DFT results

amorphous Ge₀.₂₇S₀.₇₃ by r2SCAN+rVV10 (remark: a learned potential made the glass) -> high-frequency dielectric constant 4.20, static dielectric constant 5.41